Simulation summary

GeSi₉ (space group Imm2) | PET-OMAD-S (machine-learned potential) | volume of the conventional unit cell 405.3 Å³ | number of atoms in the cell 20
AgPt (space group P-6m2) | PBEsol | conventional cell volume (2 atoms) 31.28 Å³
MoMnIn₂O₆ (space group R3) | PBEsol | unit cell volume (hexagonal axes) 358.4 Å³ | number of formula units Z 3 | volume per atom 11.95 Å³
RuHf₂N₃ (space group Immm) | LDA | volume of the unit cell 127.6 Å³ | number of atoms in the cell 12 | volume per atom 10.63 Å³
Cs3Rb5Pb2Cl12 (space group R32) | PBE | cell volume (hexagonal axes, 66 atoms) 2472 Å³
PbRh₂Sc (space group Fm-3m) | r2SCAN | unit cell volume 274.7 Å³ | number of formula units Z 4
AlAuNb (space group P6₃/mmc) | MS1 | cell volume V (Z = 2) 98.90 Å³
CdLi₂SiSe₃Te (space group Cm) | HSE06 | unit cell volume (16 atoms) 406.8 Å³ | volume per atom 25.42 Å³